Pb2P2S6 in P21/c by DFT-r2SCAN -> compression modulus 34 GPa
Y5HfRh6 in Immm by DFT-r2SCAN -> compression modulus 125 GPa
Bi2Pd9Zr in No. 123 by DFT-r2SCAN -> compression modulus 150 GPa
NbS2 in R-3m by rVV10 -> compression modulus 46 GPa; vs observed: NbS2 (phase not stated): bulk modulus = 57 GPa
Mg3CuGa3Ge2 in P-62m by DFT-r2SCAN -> compression modulus 72 GPa
Mg2Y3C in No. 65 by DFT-r2SCAN -> compression modulus 49 GPa
Co4La3Ge4 in No. 217 by DFT-r2SCAN -> compression modulus 96 GPa
AgPdMg2 in No. 123 by DFT-r2SCAN -> compression modulus 84 GPa